Compound; Space group; Theory; Compression modulus [GPa]
FePt₆Ag; P4/mmm; r²SCAN; 232
RbK₃Na₂Al₂H₁₂; Pn-3m; r²SCAN; 29
Zr2Se; P63/mmc; r²SCAN; 112
BaIr2Zn2; I4/mmm; r²SCAN; 104
Pb₂(CO₃)(S₂O₃); Pnma; r²SCAN; 56
TlGeGaF₆; P3; r²SCAN; 21
Zr2Ni9Zn; P4/mmm; r²SCAN; 188
Li₇P₃S₁₁; P-1; r²SCAN; 25
HfPdAgCd; F-43m; PET-OMat-S (machine-learned potential); 116
RuNi3Ti3Al; R3m; SevenNet-0 (machine-learned potential); 150
NbWB₂; Pmc2₁; GGA-PBEsol; 318
Ta₅Mn₄Co; P4/mmm; PET-OMat-S (machine-learned potential); 223